Calculations on Cm4Se7S (space group P1) with r²SCAN yield a mean energy of the filled sulfur 3p states measured from the valence band edge of -3.12 eV.

With r2SCAN+U+rVV10, we obtain for CsYCo2Br8 (cesium yttrium cobalt bromide) (space group C2/m) a mean energy of the filled bromine 4p states measured from the valence band edge of -1.74 eV.

With r2SCAN+rVV10, we obtain for Ca3Bi2Te6 (calcium bismuth telluride) (space group R-3m) a mean energy of the filled tellurium 5p states measured from the valence band edge of -2.13 eV.

Calculations on InAtBr2 (space group C2/m) with r2SCAN+rVV10 yield a mean energy of the filled bromine 4p states measured from the valence band edge of -2.06 eV.

Calculations on KTl2TiBr6 (potassium thallium titanium bromide) (space group P-1) with r2SCAN+U+rVV10 yield a mean energy of the filled titanium 3d states measured from the valence band edge of -2.23 eV, a Br 4p PDOS per atom integrated over occupied states of 5.5 and a mean energy of the filled bromine 4p states measured from the valence band edge of -2.43 eV.

Calculations on Rb3PbMg2Cl9 (rubidium lead magnesium chloride) (space group P-3m1) with r2SCAN+rVV10 yield a mean energy of the filled chlorine 3p states measured from the valence band edge of -1.75 eV.

Calculations on TlAg2ICl6 (space group P1) with r2SCAN+rVV10 yield a mean energy of the filled iodine 5p states measured from the valence band edge of -2.32 eV, a Cl 3p PDOS per atom integrated over occupied states of 5.4 and a mean energy of the filled chlorine 3p states measured from the valence band edge of -2.62 eV.

Calculations on C18H13BrSe (space group P-1) with r2SCAN+rVV10 yield a mean energy of the filled bromine 4p states measured from the valence band edge of -3.41 eV.